LuHfN₂Br [#166] by r2SCAN+rVV10 => cell volume V (hexagonal axes) 528.0 Å³, number of formula units Z 6
AgC₄N₃ [#46] by r2SCAN+D3(BJ) => cell volume V 479.5 Å³, number of atoms in the cell 32
double perovskite Nd₂CoMnO₆ by hybrid DFT (HSE06) => cell volume V 230.2 Å³, number of atoms in the cell 20, volume per atom 11.51 Å³
barium titanium tin oxide (Ba₂TiSnO₆) [#123] by PET-MAD-S 1.6 (machine-learned potential) => conventional cell volume 134.5 Å³, number of atoms in the cell 10, volume per atom 13.45 Å³
Cd₄Sb₂S [#139] by PBEsol+D3(BJ) => unit cell volume 358.4 Å³, number of atoms in the cell 14, volume per atom 25.60 Å³
bismuth telluride (Bi₁₀Te₃) [#166] by DFT (r2SCAN) => unit cell volume (hexagonal axes) 1425 Å³, number of formula units Z 3
LiFeP2O7 [C2] by r2SCAN+U => unit-cell volume 232.3 Å³, number of formula units Z 2
CoAgAl2 [Fm-3m] by EAM (force field) => unit cell volume 253.0 Å³, number of formula units Z 4, volume per atom 15.81 Å³
Pb5S3Te2 [C2/m] by AM05 => cell volume 575.5 Å³, number of formula units Z 2
rocksalt AgBr by DFT (r2SCAN) => volume of the conventional unit cell 193.5 Å³, number of formula units Z 4
MgPdF6 [R-3] by DFT (r2SCAN) => cell volume V (hexagonal axes, 24 atoms) 287.8 Å³, volume per atom 11.99 Å³
BaSrLuBiO₆ [#216] by hybrid DFT (HSE06) => cell volume V (Z = 4) 608.9 Å³
Ca₂CuPo₄O₁₀Cl₂ [#2] by r2SCAN+U => volume of the unit cell (Z = 1) 331.2 Å³
Ca2PtInO6 [P21/c] by DFT (r2SCAN) => conventional cell volume 245.0 Å³, number of formula units Z 2
Au-In compound Au₂In [#194] by DFT-PBE => volume of the conventional unit cell 118.2 Å³, number of atoms in the cell 6
Cs₃Tl(SO₄)₂ [#164] by DFT (r2SCAN) => unit cell volume 279.6 Å³, number of atoms in the cell 14, volume per atom 19.97 Å³
Ti-Cu-Al compound TiCu₂Al [#99] by MACE-MPA-0 (machine-learned potential) => volume of the unit cell (4 atoms) 55.80 Å³
copper zirconium nitride (CuZr₂N₃) [#71] by DFT (r2SCAN) => unit cell volume 145.2 Å³, number of formula units Z 2
RbAu5 [P6/mmm] by MACE-MPA-0 (machine-learned potential) => unit cell volume 137.4 Å³, number of formula units Z 1
Al₄Te₃SeAt₄ [#1] by rVV10 => cell volume (12 atoms) 440.5 Å³
magnesium zinc beryllium telluride (MgZn₂Be₂Te₅) [#115] by r2SCAN+rVV10 => cell volume V 2134 Å³, number of atoms in the cell 80
YScPt [P4/nmm] by rSCAN => volume of the conventional unit cell 139.2 Å³, number of atoms in the cell 6, volume per atom 23.20 Å³
MgPb₃Se₂Te₂ [#35] by DFT-PBEsol => cell volume (16 atoms) 482.9 Å³, volume per atom 30.18 Å³
NbSiBi [#129] by MS1 => volume of the conventional unit cell (Z = 2) 115.8 Å³, volume per atom 19.30 Å³